BEEF-vdW predicts that NiRh2Zn3 (P4/mmm, No. 123) has a unit cell volume of 81.02 Å³, a number of formula units Z of 1 and a volume per atom of 13.50 Å³.

rigid-ion Morse (force field) predicts that Zn2ZrTiO6 (R3) has a unit cell volume (hexagonal axes, 30 atoms) of 330.4 Å³.

r2SCAN gives Nb2PtAl3 (P63/mmc, No. 194) a unit cell volume of 187.1 Å³, a number of atoms in the cell of 12 and a volume per atom of 15.59 Å³.

r2SCAN gives BaTaSe3 (P63/mmc, No. 194) a unit cell volume of 266.7 Å³ and a number of atoms in the cell of 10.

r2SCAN gives Sc5Sn3 (P63/mcm, No. 193) a unit cell volume (16 atoms) of 374.7 Å³.

PBE+D3(BJ) predicts that BaCaO2 (R-3m, No. 166) has a unit cell volume (hexagonal axes) of 307.0 Å³, a number of formula units Z of 3 and a volume per atom of 25.58 Å³.

PET-MAD-S 1.6 (machine-learned potential) predicts that Cs2LiSbBr6 (Amm2, No. 38) has a unit cell volume of 714.4 Å³, a number of formula units Z of 2 and a volume per atom of 35.72 Å³.

r2SCAN gives Mn4Ge7 (P-4c2, No. 116) a unit cell volume of 653.4 Å³ and a number of atoms in the cell of 44.

SevenNet-l3i5 (machine-learned potential) gives B2 TiRu (Pm-3m) a unit cell volume (2 atoms) of 29.34 Å³ and a volume per atom of 14.67 Å³.

r2SCAN predicts that VCr2Cu (P4/nmm, No. 129) has a unit cell volume of 601.4 Å³ and a number of atoms in the cell of 48.

MACE-MPA-0 (machine-learned potential) gives Sr2TiHfO6 (Amm2) a unit cell volume of 268.8 Å³ and a number of formula units Z of 2.

r2SCAN predicts that aluminum vanadate (C2/m, No. 12) has a unit cell volume of 254.6 Å³ and a number of formula units Z of 4.

r2SCAN+rVV10 gives NbW3CoNi3Ge4 (Pm, No. 6) a unit cell volume (Z = 1) of 160.9 Å³.

PET-OMAD-S (machine-learned potential) gives PbCd5Te5S (R3, No. 146) a unit cell volume (hexagonal axes, 36 atoms) of 1214 Å³ and a volume per atom of 33.72 Å³.

HSE06+D3 predicts that strontium iodide (P-3m1, No. 164) has a unit cell volume of 128.6 Å³, a number of formula units Z of 1 and a volume per atom of 42.85 Å³.

r2SCAN+rVV10 predicts that SrTe3 (Pnma) has a unit cell volume (16 atoms) of 594.9 Å³.